Simulation summary

Formula, Space group, Method, Result
rhombohedral Mg₂MoNi₉, R3m, r2SCAN meta-GGA, energy above the convex hull 51 meV/atom; atomisation energy per atom 4.29 eV/atom; density of states at the Fermi level 0.65 per eV per atom; bare Sommerfeld coefficient 18.5 mJ/(mol K²); ρ 8.00 g/cc
orthorhombic Ni₂PdNpO₈, Cmmm, r²SCAN+U, energy above the convex hull 92 meV/atom; density of states at the Fermi level 0.39 per eV per atom; bare Sommerfeld coefficient 11.2 mJ/(mol K²); ρ 7.35 g/cc; formation energy with SOC -1.542 eV/atom